DFT results

r2SCAN predicts that trigonal B2 C2 O1 Ti4 in P-3m1 has a net moment per formula unit of 0.00 μB.